* AgTeO$_3$ (P2$_1$/c, no. 14): r2SCAN number of electrons in occupied 2p states per O atom 5.0, band center ε_2p − E$_{VBM}$ of occupied O states -3.40 eV
* CeCuMgS$_3$ (P2$_1$/m, no. 11): r2SCAN minimum copper–sulfur bond distance d$_{min}$ 2.30 Å, minimum magnesium–sulfur bond distance d$_{min}$ 2.54 Å, minimum cerium–sulfur bond distance d$_{min}$ 2.86 Å
* Tl3Sr2NpSe6 (C2/m): r2SCAN+rVV10 E$_{hull}$ 48 meV/atom, E$_{coh}$ 4.02 eV per atom, ρ$_{calc}$ 6.78 g cm⁻³
* H$_8$Si$_{12}$C$_4$O$_{23}$F$_2$ (P1, no. 1): G0W0 with the Bethe-Salpeter equation (from r2SCAN) theoretical optical bandgap at the G0W0/BSE level 7.45 eV, lowest direct exciton energy (G0W0+BSE) 7.49 eV, theoretical binding energy of the exciton associated with the optical gap 0.66 eV
* Cs2PdTeSe (Pmc21): HSE06 incompressibility 23 GPa
* TiGeO$_4$ (P2$_1$/c, no. 14): r2SCAN wavenumber ν̃ of the most intense IR line 372 cm-1, absolute infrared intensity of the most intense band 2570 km/mol, IR intensity summed over all modes 9544 km/mol, ω$_{LO}$,max 802 cm-1
* Y2HfO5 (Pnma): r2SCAN incompressibility 160 GPa
* Ba$_2$LaTaO$_6$ (C2/m, no. 12), nitrogen dopant on an oxygen site (NO), site 8j at 0.04 0.27 0.31: HSE06 (remark: further charges may be stable) (3+/2+) charge transition level above the VBM 1.39 eV, (3+/2+) charge transition level below the CBM 3.70 eV, (2+/+) charge transition level above the VBM 1.96 eV, (2+/+) charge transition level below the CBM 3.14 eV, (+/-) charge transition level above the VBM 2.11 eV, (+/-) charge transition level below the CBM 2.99 eV
* Sc3As2S (Immm): HISS (remark: without LO-TO splitting) maximum zone-center phonon frequency (no LO-TO splitting) 286 cm-1
* MoCoP (P2$_1$/m, no. 11): r2SCAN saturation magnetic polarisation J$_s$ 0.028 T, spin polarization P at the Fermi energy 25 %
* Zn2TeS (Cm), N on Te's site, site 2a at 0.43 0 0.79: HSE06 (0/-) charge transition level above the VBM 0.05 eV, (0/-) charge transition level below the CBM 2.06 eV
* HfSiO4 (I41/amd), B on Si's site next to interstitial H: HSE06 total magnetization for charge state q = +1 1 μB, total magnetization for charge state q = 0 0 μB, total magnetization for charge state q = -2 0 μB
* SrCoIn$_5$ (P4/mmm, no. 123): r2SCAN C$_{11}$ 96.6 GPa, C$_{12}$ 25.9 GPa, C$_{13}$ 31.5 GPa, C$_{33}$ 92.9 GPa, C$_{44}$ 30.0 GPa, C$_{66}$ 39.1 GPa
* Rh$_4$As$_4$Te$_3$S (Cm, no. 8): PBEsol mean density of states in a window of roughly ±0.4 eV centred on E$_F$ 0.163 states/eV per atom, G$_{Hill}$ 68.29 GPa, E$_{VRH}$ 175.2 GPa, Poisson's ratio (Hill) 0.283, longitudinal wave speed c$_L$ in a polycrystal 5.276 km s⁻¹, polycrystalline transverse sound velocity 2.904 km s⁻¹
* ordered zinc-blende Si$_{0.5}$Ge$_{0.5}$, carbon interstitial migration, net charge 0: CCSD(T) embedded in RPA+ (remark: The region's orbitals weren't clearly set apart from the rest in both structures, so the two regions may not be alike; The program warned of embedding_orbital_count_uncertain) barrier to long-range migration in 3D 0.80 eV
* Ta$_{0.75}$Hf$_{0.25}$B$_2$ (P6/mmm, no. 191), statistically disordered mixed crystal: r2SCAN E$_f$ -0.78 eV per atom
* ordered Mo$_{0.75}$W$_{0.25}$Rh$_2$ (Cm, no. 8): r2SCAN volume 14.2 Å^3/atom
* Sr2Mg2Au (C2/c): r2SCAN number of electrons in occupied 5d states per Au atom 9.8, mean energy of the filled gold 5d states measured from the Fermi level -4.71 eV
* Y$_3$RhGa$_3$ (C2/m, no. 12): r2SCAN ω$_p$ 2.32 eV, root mean square (RMS) electron velocity on the Fermi surface 3.16 ×10⁵ m/s, ρ$_{0λ}$ product 31.0 ×10⁻¹⁶ Ω m², lowest Drude plasma frequency 1.49 eV, maximum plasma energy ħω_p 3.06 eV, product of resistivity and electron mean free path along the most favourable axis 18.5 ×10⁻¹⁶ Ω m²
* SrZnCo$_2$F$_8$ (P2/m, no. 10): r2SCAN+U Weiss temperature θ$_W$ -11 K
* AcHICl (R3m, no. 160): r2SCAN+rVV10 m$_e$* (DOS) 0.73 m₀, effective DOS N$_c$ (T = 300 K) 1.6e+19 cm⁻³, energy offset of the second conduction band from the first 0.40 eV, m$_h$* 2.2 m₀, valence band DOS mass 8.5 m₀, valence band effective density of states N$_v$ at 300 K 6.2e+20 cm⁻³
* monoclinic Cr$_3$S$_4$: r2SCAN C$_{11}$ 127 GPa, C$_{12}$ 30.7 GPa, C$_{13}$ 43.2 GPa, C$_{22}$ 171 GPa, C$_{23}$ 48.7 GPa, C$_{33}$ 143 GPa
* LaPtAuSi$_2$ (P4/nmm, no. 129): r2SCAN free-carrier plasma energy without interband screening 4.92 eV, lowest principal unscreened plasma frequency 3.11 eV, lowest plasmon excitation energy 15.20 eV, solar absorptance at zero transmittance 46 %, light transmittance τ$_v$ of a 10 nm layer 30 %, hyperbolic spectral bandwidth Δ(ħω) 0.00 eV
* CdSnF$_6$ (R-3, no. 148), antimony dopant on a tin site (SbSn): r2SCAN with HSE06 band edges (+/0) charge transition level above the VBM 5.14 eV, (+/0) charge transition level below the CBM 1.11 eV, (0/-) charge transition level above the VBM 5.29 eV, (0/-) charge transition level below the CBM 0.96 eV